{"formula": "orthorhombic PtCuB", "sg": "Fdd2", "xc": "r2SCAN", "unit cell volume [Å³]": 581.3, "number of formula units Z": 16}
{"formula": "orthorhombic LiBVO4", "sg": "Pnma", "xc": "PBE+U", "volume of the unit cell (Z = 4) [Å³]": 266.6}